Simulation summary

compound	symmetry	method	result
C6H16Al2Cl4N2	#2	rVV10	volume of the conventional unit cell (30 atoms) 332.3 Å³
Al1 B1 P2	#187	PBE+D3(BJ)	conventional cell volume (Z = 1) 91.84 Å³; volume per atom 22.96 Å³
Al1 Ga3 P4	#160	PET-MAD-S 1.6 (machine-learned potential)	unit cell volume (hexagonal axes) 487.1 Å³; number of atoms in the cell 24
collapsed tetragonal CaFe2As2	#139	vdW-DF	volume of the unit cell 177.4 Å³; number of atoms in the cell 10
Ge1 Si2	#187	DFT (r2SCAN)	unit-cell volume (12 atoms) 251.6 Å³
La2 Sb4 Zn1	#115	r2SCAN+rVV10	cell volume (Z = 1) 199.0 Å³; volume per atom 28.43 Å³
Al1 Cu1 Zr1	#194	MACE-MPA-0 (machine-learned potential)	cell volume V (Z = 2) 100.5 Å³
Cd5 Mg3 S7 Te1	#8	PET-OMat-S (machine-learned potential)	cell volume V (32 atoms) 835.3 Å³; volume per atom 26.10 Å³
Ni1 P1 S1	#14	DFT (r2SCAN)	volume of the unit cell 173.7 Å³; number of formula units Z 4; volume per atom 14.48 Å³
C15 GdFe2	-	r2SCAN0	unit cell volume 440.2 Å³; number of atoms in the cell 24
Cr1 Ge1 Rh2	#139	DFT (r2SCAN)	cell volume V 108.8 Å³; number of formula units Z 2
Nb4Ga3	P6/mmm	SG4	unit-cell volume (Z = 1) 112.6 Å³